First-principles data

Q: What does r2SCAN+D3(BJ) give for lanthanum scandate (No. 194)?
A: The formation enthalpy is -3.8 eV/atom.

Task: estimate the r²SCAN result for PtK$_2$Cl$_4$F$_2$ (No. 139).
Answer: electron eff. mass (ab plane) 0.65 m_e and electron effective mass m$_e$* along the c direction 8.7 m_e

Q: What does r2SCAN+U+rVV10 give for RbTl2TiBr6 (P-1)?
A: The mean atomic volume is 35 Å³ per atom.

Q: What does r2SCAN+D4 give for CdBeSe$_2$ (No. 122)?
A: The formation enthalpy is -0.8 eV/atom.